DFT results

Q: What does GGA-PBEsol give for Na2ZnSiSe4 (space group I-4, #82)?
A: The volume of the unit cell (16 atoms) is 402.1 Å³.